Calculated properties

Q: What does r2SCAN give for Mg$_{2}$O$_{7}$Zn$_{5}$ (R3m)?
A: The unit-cell volume (hexagonal axes) is 495.7 Å³, the number of atoms in the cell is 42 and the volume per atom is 11.80 Å³.